Compound	Space group	Functional	Plasma frequency [eV]	Rms Fermi velocity [×10⁵ m/s]	Resistivity times mean free path [×10⁻¹⁶ Ω m²]	Lowest plasma frequency [eV]	Highest plasma frequency [eV]	Resistivity times mean free path along best axis [×10⁻¹⁶ Ω m²]
Li3NiP2O8	C2/m	r2SCAN+U	1.37	1.95	53.4	0.60	1.74	34.2
Al2ZnPtY	I4mm	r2SCAN	5.37	6.87	12.3	4.86	5.61	11.1
SrPdO(PO4)	C2/c	r2SCAN	1.72	2.17	48.5	0.30	2.93	18.2
SnHf2Sc	Cmcm	r2SCAN	1.98	2.54	37.9	0.97	2.65	22.6